Calculated properties

formula  space group  case  theory  result
bixbyite Y2O3  -  F_O-N_O pair  DFT-HSE06  magnetic moment (q = +3) 1 μB; magnetic moment (q = +1) 1 μB; magnetic moment (q = 0) 0 μB; magnetic moment (q = -2) 0 μB
beta-CaSiO3  P-1, no. 2  -  DFT-r2SCAN  per-axis rms displacement of Ca atoms from equilibrium at 298 K 0.080 Å; per-axis rms displacement of Si atoms from equilibrium at 298 K 0.068 Å; per-axis rms displacement of O atoms from equilibrium at 298 K 0.092 Å